DFT results

At the r2SCAN level, CuRuZr$_2$ (Fm$\bar{3}$m) shows a unit cell volume of 277.9 Å³, a number of formula units Z of 4 and a volume per atom of 17.37 Å³. According to vdW-DF-cx, As$_4$Ga$_3$In$_3$Sb$_2$ (P3m1) has a unit cell volume of 341.4 Å³ and a number of formula units Z of 1. At the PET-OMat-S (machine-learned potential) level, Cu3Au-type TiZn$_3$ shows a cell volume (Z = 1) of 60.21 Å³. According to HSE06, SSe$_3$Sr$_4$ (P4/mmm) has a unit cell volume of 240.0 Å³, a number of formula units Z of 1 and a volume per atom of 30.00 Å³. At the r2SCAN level, Ti2InC (P63/mmc) shows a unit cell volume of 120.6 Å³ and a number of formula units Z of 2. At the r2SCAN+rVV10 level, TlSrPSe4 (P21/m) shows a cell volume V of 397.6 Å³, a number of atoms in the cell of 14 and a volume per atom of 28.40 Å³. According to r2SCAN, ILi (P6$_3$/mmc) has a unit cell volume (4 atoms) of 108.5 Å³. At the LDA level, CSe$_2$ (Cmce) (remark: doubtful: it relaxed to a cell whose proportions differ from the given one's by over 8%) shows a unit cell volume of 289.4 Å³ and a number of atoms in the cell of 12. At the r2SCAN+rVV10 level, Cu$_2$Rb$_2$Se$_4$U (C2/m) shows a cell volume (18 atoms) of 465.5 Å³. At the r2SCAN+rVV10 level, YSiBr (P-3m1) shows a unit-cell volume of 147.2 Å³ and a number of formula units Z of 2. According to r2SCAN, Al$_2$Ru (Fm$\bar{3}$m) has a unit cell volume (12 atoms) of 197.2 Å³. At the LDA level, V3Ag (Pm-3m) shows a volume of the unit cell of 54.30 Å³ and a number of atoms in the cell of 4. At the r2SCAN level, Ge$_4$N$_8$PbSi (I$\bar{4}$) shows a unit cell volume of 333.4 Å³, a number of formula units Z of 2 and a volume per atom of 11.91 Å³. At the r2SCAN+rVV10 level, TmCuZnS3 (R3m) shows a volume of the unit cell (hexagonal axes) of 348.3 Å³ and a number of atoms in the cell of 18. At the PET-MAD-S 1.6+D3(BJ) (machine-learned potential) level, ClHfN (R$\bar{3}$m) shows a unit cell volume (hexagonal axes) of 306.0 Å³, a number of formula units Z of 6 and a volume per atom of 17.00 Å³. At the LDA level, GaMgPt$_6$ (P4/mmm) shows a unit cell volume of 116.8 Å³ and a number of atoms in the cell of 8. At the r2SCAN level, In$_2$Pd$_3$S$_2$ (R$\bar{3}$m) shows a volume of the conventional unit cell (hexagonal axes, Z = 3) of 398.4 Å³ and a volume per atom of 18.97 Å³. At the r2SCAN level, Ge$_6$NbV$_6$ (P6/mmm) shows a volume of the unit cell of 192.9 Å³ and a number of atoms in the cell of 13. At the r2SCAN level, AlPbTa$_4$ (I422) shows a unit cell volume (12 atoms) of 224.2 Å³. According to PBE, AsBaHZn (P4/nmm) has a cell volume (Z = 2) of 172.5 Å³. At the PBEsol level, AlCu$_4$La (Cmmm) shows a volume of the conventional unit cell of 190.3 Å³, a number of atoms in the cell of 12 and a volume per atom of 15.86 Å³. At the PET-OMat-S (machine-learned potential) level, CdHfBi (Fmmm) shows a unit-cell volume (Z = 8) of 611.3 Å³. At the r2SCAN level, Pt$_9$Sc$_2$Ta (P4/mmm) shows a unit-cell volume of 188.6 Å³ and a number of formula units Z of 1. At the r2SCAN+D3(BJ) level, MoReTe$_4$ (P2$_1$/m) shows a volume of the unit cell (12 atoms) of 306.9 Å³.